[DFT-r2SCAN] Li(H2SeO3)(HSeO3) [Pc]: cell volume V (24 atoms) = 259.7 Å³